Calculated properties

TaSe [R-3m] was studied in r²SCAN+rVV10, where its Bader volume averaged over Ta sites equals 17.0 Å3 and its Bader volume averaged over Se sites equals 25.0 Å3.
Al2Ga4N3AsP2 [R3] (+1.6% (0001) biaxial strain) was studied in MACE-MPA-0 (machine-learned potential), where its energy difference ΔE with respect to the unstrained lattice equals 3.709 meV/atom and its average in-plane stress (σxx + σyy)/2 (tensile > 0) equals 2.338 GPa.
Ti2ZrO [Cmmm] was studied in r²SCAN, where its cell volume per atom equals 14.8 Å3/atom.
Ag6AuIn [P-6m2] was studied in r²SCAN, where its closest Ag–Ag contact distance equals 2.90 Å, its closest Ag–Au contact distance equals 2.93 Å and its closest Ag–In contact distance equals 2.93 Å.
Fe4Y4BC3 [I4mm] was studied in r²SCAN, where its electronic DOS in a window of about ±0.4 eV centered on the Fermi energy equals 0.838 states/eV per atom, its highest Gamma-point phonon wavenumber of the calculated cell equals 595.2 cm^-1 and its ΔH_mix relative to YFeB (P4/nmm) and YFeC (P4/nmm) equals 15.23 meV/atom.
The (102) surface of PrRu2Si2 [P4/nmm] was studied in r²SCAN (remark: perhaps lowered by a distortion), where its E_surf equals 1.59 J/m2.
YTiAl4 [F-43m] was studied in r²SCAN, where its K0 equals 96 GPa.
Within r²SCAN, Al5Cu3Ca2 [Ibam] is found to have an ε1 at 633 nm of -11 and an optical dielectric constant (imaginary part, 633 nm) of 12.